| compound | space group | method | long-wave birefringence by independent particles | long-wave refractive index by independent particles |
|---|---|---|---|---|
| Sr2MgGe2O7 melilite | - | r2SCAN with independent particles and HSE06's gap, at long wavelengths | 0.040 | 1.68 |
| InS (indium(II) sulfide) | R-3m | r2SCAN+rVV10 with independent particles and HSE06's gap, at long wavelengths | 0.152 | 2.55 |